DFT results

PBEsol gives Ba2IrCuO6 (Fm-3m) (remark: doubtful) an average Cu-site bond length (6 nearest neighbors) of 2.091 Å.